First-principles data

## NaAgMgI4 (Imma)
r2SCAN+rVV10 results
Ag–I nearest-neighbor distance: 2.80 Å
Mg–I nearest-neighbor distance: 2.87 Å
Na–I nearest-neighbor distance: 3.07 Å

## SrMg<sub>3</sub>SiN<sub>4</sub> (I4<sub>1</sub>/a), Li<sub>Mg</sub> defect, site 16f at 0.02 0.41 0.56
r2SCAN with HSE06 band edges results
remark: further charges may be stable
0–0 transition energy for electron capture starting from charge state 0: 3.09 eV
relaxation energy for electron capture in charge state 0: 0.63 eV
average phonon energy for electron capture in charge state 0: 68 meV
Huang–Rhys factor S (lower bound, electron capture, q = 0): 9.2
classical NMP barrier (e⁻ capture, initial charge state 0): 2.43 eV
peak photon energy emitted if electron capture by the 0 charge state is radiative: 2.46 eV

## ordered SrNiRuSi<sub>1.5</sub>Ge<sub>0.5</sub> (C2), +0.75% biaxial strain in the (001) plane
HSE06 hybrid DFT results
average volume per atom: 17.8 Å^3/atom

## Aem2 Bi2TeO5(100) on F-43m BeTe(110)
r2SCAN+rVV10 with HSE06 band edges results
E<sub>v</sub>(film) - E<sub>v</sub>(substrate): -2.38 eV
E<sub>c</sub>(film) - E<sub>c</sub>(substrate): -1.67 eV

## AgCuAl2S4 (I-42m)
r2SCAN meta-GGA results
principal EFG component V<sub>zz</sub> at the Al site: 0.90 ×10²¹ V/m²
EFG asymmetry (Al): 0.00
magnitude of C<sub>Q</sub>(Al): 3.17 MHz
Al NQR frequency ν<sub>NQR</sub> (highest line): 0.952 MHz
principal EFG component V<sub>zz</sub> at the S site: -6.04 ×10²¹ V/m²
EFG asymmetry (S): 0.71

## C<sub>9</sub>H<sub>18</sub>CoN<sub>3</sub>OS<sub>2</sub> (P-1)
r2SCAN+rVV10 shifted to the HSE06 gap results
refractive index extrapolated to infinite wavelength: 1.89
electronic contribution to the dielectric constant: 3.57
real part of the complex refractive index at 589 nm: 1.98
optical birefringence (λ → ∞): 0.171
birefringence at 589 nm: 0.272
lowest photon energy with direct absorption coefficient α<sub>dir</sub> ≥ 1 μm⁻¹: 2.88 eV

## Rh4PtGa (Cmmm)
r2SCAN meta-GGA results
unscreened Drude ħω_p: 4.92 eV
smallest eigenvalue of the unscreened plasma frequency tensor: 3.88 eV
first (lowest) plasmon energy: 21.87 eV
Q<sub>LSP</sub> (−ε′/ε″) at 633 nm: 0.69
total solar absorptance of an opaque surface: 26 %
luminous transmittance T<sub>lum</sub> for a 10 nm thin film: 14 %

## KIn<sub>4</sub> (I4/mmm)
r2SCAN meta-GGA results
bandwidth of hyperbolic dispersion: 0.00 eV
average interband ε₂ between 800 and 2500 nm: 21